Simulation summary

| Formula | Symmetry | Functional | Volume of the unit cell (hexagonal axes, 15 atoms) [Å³] | Volume per atom [Å³] |
|---|---|---|---|---|
| C2 Y3 | #166 | r2SCAN | 321.8 | 21.45 |